Computed values

Q: What does r²SCAN+rVV10 give for BiI2Br (C2/m)?
A: The cell volume (Z = 4) is 634.1 Å³.

Q: What does r²SCAN give for PbAgFr2F6 (Fm-3m, #225)?
A: The unit-cell volume is 798.8 Å³ and the number of atoms in the cell is 40.

Task: estimate the GGA-PBEsol result for CuAg3Br4 (P-43m).
Answer: cell volume V 215.4 Å³ and number of atoms in the cell 8

Task: estimate the r²SCAN+rVV10 result for Mo3TlTe3 (P63/m, #176).
Answer: unit cell volume 361.3 Å³ and number of formula units Z 2

Q: What does PET-MAD-S 1.6 (machine-learned potential) give for ZnMg2O3 (I4/mmm, #139)?
A: The unit cell volume (Z = 2) is 113.1 Å³.

Task: estimate the r²SCAN result for Al3B19N16 (P-3m1).
Answer: cell volume 768.4 Å³ and number of formula units Z 2

Task: estimate the r²SCAN+rVV10 result for AlP (P-3m1, #164).
Answer: unit-cell volume (Z = 2) 84.56 Å³

Q: What does optB86b-vdW+U give for IrEuGe2 (R-3m, #166)?
A: The unit cell volume (hexagonal axes) is 245.5 Å³ and the number of atoms in the cell is 12.

Task: estimate the r²SCAN result for Pb9Sn4Si3 (P3m1, #156).
Answer: volume of the unit cell 568.8 Å³, number of atoms in the cell 16 and volume per atom 35.55 Å³

Q: What does r²SCAN+rVV10 give for VMoO4F2 (P-1)?
A: The unit cell volume (16 atoms) is 192.6 Å³ and the volume per atom is 12.04 Å³.

Q: What does r²SCAN+U+rVV10 give for FeCo2O3F (Ima2, #46)?
A: The conventional cell volume is 307.7 Å³ and the number of formula units Z is 4.

Task: estimate the r²SCAN+rVV10 result for BiIn3Te4 (I4/mmm).
Answer: cell volume V (16 atoms) 495.4 Å³

Task: estimate the r²SCAN+rVV10 result for Cs4PCl (R-3m, #166).
Answer: unit-cell volume (hexagonal axes, 18 atoms) 850.7 Å³

Task: estimate the GGA-PBEsol result for SnAuLi2 (F-43m, #216).
Answer: unit cell volume (16 atoms) 266.7 Å³

Task: estimate the r²SCAN result for SnFe8 (I4/mmm, #139).
Answer: cell volume V 232.7 Å³, number of formula units Z 2 and volume per atom 12.93 Å³

Task: estimate the r²SCAN+D3(BJ) result for ZrHfS3Te (P3m1, #156).
Answer: unit cell volume 147.0 Å³, number of atoms in the cell 6 and volume per atom 24.50 Å³

Task: estimate the SevenNet-l3i5 (machine-learned potential) result for InKO2 (R-3m, #166).
Answer: cell volume V (hexagonal axes, 12 atoms) 209.9 Å³

Q: What does r²SCAN+rVV10 give for Tl4(IO3)I3 (Cm)?
A: The volume of the unit cell is 654.5 Å³ and the number of formula units Z is 2.

Task: estimate the r²SCAN result for Bi2KCsO4 (C2, #5).
Answer: unit-cell volume 357.9 Å³ and number of atoms in the cell 16

Q: What does r²SCAN+rVV10 give for PuCsH2Br8 (P-1, #2)?
A: The unit cell volume (12 atoms) is 367.1 Å³.

Q: What does r²SCAN+rVV10 give for Rb2NaBiBr6 (Fm-3m)?
A: The volume of the unit cell (Z = 4) is 1431 Å³.

Task: estimate the LDA result for SiC (Cm, #8).
Answer: unit cell volume 122.4 Å³, number of formula units Z 6 and volume per atom 10.20 Å³

Q: What does r²SCAN0 give for palmierite-type V2Ba3O8?
A: The unit cell volume (hexagonal axes) is 611.5 Å³ and the number of formula units Z is 3.

Q: What does r²SCAN+rVV10 give for Ag3TeS3I (R3m, #160)?
A: The unit cell volume (hexagonal axes, 24 atoms) is 625.4 Å³.

Task: estimate the MACE-MPA-0 (machine-learned potential) result for CdZnO2 (P3m1).
Answer: unit cell volume 58.34 Å³ and number of atoms in the cell 4

Task: estimate the GGA-PBEsol result for Zn3MgSe4 (Pm, #6).
Answer: conventional cell volume 186.9 Å³ and number of formula units Z 1

Task: estimate the r²SCAN result for MoTiN2 (P312, #149).
Answer: unit cell volume 117.5 Å³, number of formula units Z 3 and volume per atom 9.790 Å³

Q: What does GGA-PBEsol give for CdZn2O3 (Cmc21, #36)?
A: The volume of the conventional unit cell (Z = 4) is 315.5 Å³.

Task: estimate the HSE result for NiCo3Rh8Mo4 (Cm, #8) (remark: doubtful).
Answer: volume of the unit cell 430.2 Å³, number of atoms in the cell 32 and volume per atom 13.44 Å³

Task: estimate the SevenNet-0 (machine-learned potential) result for GaZn2Y3 (C2/m, #12).
Answer: cell volume V 275.7 Å³, number of atoms in the cell 12 and volume per atom 22.98 Å³

Q: What does LDA give for cubic antiperovskite Ca3GeO (Pm-3m, #221)?
A: The conventional cell volume is 99.86 Å³ and the number of formula units Z is 1.

Task: estimate the r²SCANh result for Ta16Ca7PoO48 (I-42m, #121).
Answer: unit cell volume (Z = 2) 1869 Å³